{"formula": "CdSeS", "sg": "#198", "xc": "G0W0@r2SCAN (with r2SCAN's spin-orbit coupling added)", "calculated G0W0+SOC direct band gap [eV]": 2.20, "calculated direct QP gap minus fundamental QP gap (G_0W_0, SOC included) [eV]": 0.23}
{"formula": "uranic oxide (UO₃)", "sg": "#62", "xc": "G0W0@r2SCAN (with r2SCAN's spin-orbit coupling added)", "calculated G0W0+SOC direct band gap [eV]": 3.45, "calculated direct QP gap minus fundamental QP gap (G_0W_0, SOC included) [eV]": 0.00}